Calculated properties

Compound  Space group  Method  r2SCAN Sommerfeld coefficient [mJ/(mol K²)]
In3Te2  R-3m  r²SCAN with the coupling to phonons  5.49
Ca3Tl4  R-3, no. 148  r²SCAN with the coupling to phonons  12.65
Ti4ZnGa5  P4/m, no. 83  r²SCAN with the coupling to phonons  13.87
La2Pt4Ga3  Cmce, no. 64  r²SCAN with the coupling to phonons  24.10
Sm2TcAl3  P6_3/mmc, no. 194  r²SCAN with the coupling to phonons  7.63
Pb2Pr4Cl3  P-3m1  r²SCAN with the coupling to phonons  7.83
Zr6AgIn  Pm-3, no. 200  r²SCAN with the coupling to phonons  28.12
V2Cr2SiB6  Cmmm, no. 65  r²SCAN with the coupling to phonons  12.47